Simulation summary

With r2SCAN+SOC, we obtain for Ca3 S4 Sn1 [P4/mmm, no. 123] a valence spin splitting of 0.00 meV, a valence spin splitting coefficient α of 0.00 eV Å, a conduction spin splitting of 0.00 meV and a conduction spin splitting coefficient α of 0.00 eV Å.
With r2SCAN+SOC, we obtain for Li2 Mg1 Si1 [P-43m, no. 215] a valence spin splitting of 0.00 meV, a conduction split off energy of 0.007 eV and a conduction spin splitting of 0.00 meV.
Calculations on C10H12O3 [P-1, no. 2] with r2SCAN+SOC yield a valence spin splitting of 0.00 meV, a valence spin splitting coefficient α of 0.00 eV Å, a conduction spin splitting of 0.00 meV and a conduction spin splitting coefficient α of 0.00 eV Å.
Calculations on Ac1 S1 Se1 Tl1 [R3m, no. 160] with r2SCAN+SOC yield a valence spin splitting of 0.00 meV, a valence spin splitting coefficient α of 0.06 eV Å, a conduction spin splitting of 0.00 meV and a conduction spin splitting coefficient α of 0.09 eV Å.
Calculations on Cs1 Cu1 P1 S3 [P21/c, no. 14] with r2SCAN+SOC yield a valence spin splitting of 0.00 meV, a valence spin splitting coefficient α of 0.00 eV Å, a conduction spin splitting of 0.00 meV and a conduction spin splitting coefficient α of 0.00 eV Å.
With r2SCAN+SOC, we obtain for Ag1 Pa1 S4 Tl2 [P2/m, no. 10] a valence spin splitting of 0.00 meV, a valence spin splitting coefficient α of 0.00 eV Å, a conduction spin splitting of 0.00 meV and a conduction spin splitting coefficient α of 0.00 eV Å.
Calculations on bismuth dioxide (BiO2) [Pnna, no. 52] with r2SCAN+SOC yield a valence spin splitting of 0.00 meV, a valence spin splitting coefficient α of 0.00 eV Å, a conduction spin splitting of 0.00 meV and a conduction spin splitting coefficient α of 0.00 eV Å.
With r2SCAN+SOC, we obtain for potassium perbromate (KBrO4) [Pnma, no. 62] a valence spin splitting of 0.00 meV, a valence spin splitting coefficient α of 0.00 eV Å, a conduction spin splitting of 0.00 meV and a conduction spin splitting coefficient α of 0.00 eV Å.
Calculations on As3 Ge1 Na5 [P21/c, no. 14] with r2SCAN+SOC yield a valence spin splitting of 0.00 meV, a valence spin splitting coefficient α of 0.00 eV Å, a conduction spin splitting of 0.00 meV and a conduction spin splitting coefficient α of 0.00 eV Å.
With r2SCAN+SOC, we obtain for Mo1 Rb1 S4 Tl1 [Cmcm, no. 63] a valence spin splitting of 0.00 meV, a valence spin splitting coefficient α of 0.00 eV Å, a conduction spin splitting of 0.00 meV and a conduction spin splitting coefficient α of 0.00 eV Å.
With r2SCAN+SOC, we obtain for KSrB5O9 [P21/c] a valence spin splitting of 0.00 meV, a valence spin splitting coefficient α of 0.00 eV Å, a conduction spin splitting of 0.00 meV and a conduction spin splitting coefficient α of 0.00 eV Å.
Calculations on La3 S6 Sc1 [Pnnm, no. 58] with r2SCAN+SOC yield a valence spin splitting of 0.00 meV, a valence spin splitting coefficient α of 0.00 eV Å, a conduction spin splitting of 0.00 meV and a conduction spin splitting coefficient α of 0.00 eV Å.
With r2SCAN+SOC, we obtain for Na4Ra3P4 [Immm] a valence spin splitting of 0.00 meV, a valence spin splitting coefficient α of 0.00 eV Å, a conduction spin splitting of 0.00 meV and a conduction spin splitting coefficient α of 0.00 eV Å.
Calculations on Na4 S5 Si2 [P-1, no. 2] with r2SCAN+SOC yield a valence spin splitting of 0.00 meV, a valence spin splitting coefficient α of 0.00 eV Å, a conduction spin splitting of 0.00 meV and a conduction spin splitting coefficient α of 0.00 eV Å.
Calculations on Ba10 Bi9 O30 Y1 [P-1, no. 2] with r2SCAN+SOC yield a valence spin splitting of 0.00 meV, a valence spin splitting coefficient α of 0.00 eV Å, a conduction spin splitting of 0.00 meV and a conduction spin splitting coefficient α of 0.00 eV Å.
With r2SCAN+SOC, we obtain for Ba2SrWO6 [C2/m] a valence spin splitting of 0.00 meV, a valence spin splitting coefficient α of 0.00 eV Å, a conduction spin splitting of 0.00 meV and a conduction spin splitting coefficient α of 0.00 eV Å.
Calculations on Na1 Sb1 Se2 [C2/c, no. 15] with r2SCAN+SOC yield a valence spin splitting of 0.00 meV, a valence spin splitting coefficient α of 0.00 eV Å, a conduction spin splitting of 0.00 meV and a conduction spin splitting coefficient α of 0.00 eV Å.
Calculations on potassium hexabromostannate (K2SnBr6) [P4/mnc, no. 128] with r2SCAN+SOC yield a valence spin splitting of 0.00 meV, a valence spin splitting coefficient α of 0.00 eV Å, a conduction spin splitting of 0.00 meV and a conduction spin splitting coefficient α of 0.00 eV Å.
Calculations on K3 S8 Sn1 Y3 [R-3m, no. 166] with r2SCAN+SOC yield a valence spin splitting of 0.00 meV, a valence spin splitting coefficient α of 0.00 eV Å, a conduction spin splitting of 0.00 meV and a conduction spin splitting coefficient α of 0.00 eV Å.
Calculations on Rb3Hg2Cl2F5 [I4/mmm] with r2SCAN+SOC yield a valence spin splitting of 0.00 meV, a valence spin splitting coefficient α of 0.00 eV Å, a conduction spin splitting of 0.00 meV and a conduction spin splitting coefficient α of 0.00 eV Å.
Calculations on Br2 Fr1 H1 [C2/c, no. 15] with r2SCAN+SOC yield a valence spin splitting of 0.00 meV, a valence spin splitting coefficient α of 0.00 eV Å, a conduction spin splitting of 0.00 meV and a conduction spin splitting coefficient α of 0.00 eV Å.
With r2SCAN+SOC, we obtain for Be1 F4 In1 Rb1 [P21/m, no. 11] a valence spin splitting of 0.00 meV, a valence spin splitting coefficient α of 0.00 eV Å, a conduction spin splitting of 0.00 meV and a conduction spin splitting coefficient α of 0.00 eV Å.
Calculations on K2Si4O9 [P-1] with r2SCAN+SOC yield a valence spin splitting of 0.00 meV, a valence spin splitting coefficient α of 0.00 eV Å, a conduction spin splitting of 0.00 meV and a conduction spin splitting coefficient α of 0.00 eV Å.
With r2SCAN+SOC, we obtain for Al1 Cd1 Cl6 In1 [P312, no. 149] a valence spin splitting of 5 meV, a conduction spin splitting of 0.00 meV and a conduction spin splitting coefficient α of 0.07 eV Å.
Calculations on Cl6 Cu2 Ge1 Rb2 [C2/m, no. 12] with r2SCAN+SOC yield a valence spin splitting of 0.00 meV, a valence spin splitting coefficient α of 0.00 eV Å, a conduction spin splitting of 0.00 meV and a conduction spin splitting coefficient α of 0.00 eV Å.
Calculations on C12H12Cl3N2Sb [P-1, no. 2] with r2SCAN+SOC yield a valence spin splitting of 0.00 meV, a valence spin splitting coefficient α of 0.00 eV Å, a conduction spin splitting of 0.00 meV and a conduction spin splitting coefficient α of 0.00 eV Å.
Calculations on K2 Na2 Se4 Th1 [C2/m, no. 12] with r2SCAN+SOC yield a valence spin splitting of 0.00 meV, a valence spin splitting coefficient α of 0.00 eV Å, a conduction spin splitting of 0.00 meV and a conduction spin splitting coefficient α of 0.00 eV Å.
Calculations on CsZnPS4 [P21/m] with r2SCAN+SOC yield a valence spin splitting of 0.00 meV, a valence spin splitting coefficient α of 0.00 eV Å, a conduction spin splitting of 0.00 meV and a conduction spin splitting coefficient α of 0.00 eV Å.
With r2SCAN+SOC, we obtain for CsNaCdCl4 [P21/m] a valence spin splitting of 0.00 meV, a valence spin splitting coefficient α of 0.00 eV Å, a conduction spin splitting of 0.00 meV and a conduction spin splitting coefficient α of 0.00 eV Å.
With r2SCAN+SOC, we obtain for Br5 Cd1 Ga1 [C2/c, no. 15] a valence spin splitting of 0.00 meV, a valence spin splitting coefficient α of 0.00 eV Å, a conduction spin splitting of 0.00 meV and a conduction spin splitting coefficient α of 0.00 eV Å.
With r2SCAN+SOC, we obtain for Cs2PaOBr5 [I4mm] a valence spin splitting of 0.00 meV, a valence spin splitting coefficient α of 0.07 eV Å and a conduction spin splitting of 13 meV.
Calculations on K2O2 [Cmce] with r2SCAN+SOC yield a valence spin splitting of 0.00 meV, a valence spin splitting coefficient α of 0.00 eV Å, a conduction spin splitting of 0.00 meV and a conduction spin splitting coefficient α of 0.00 eV Å.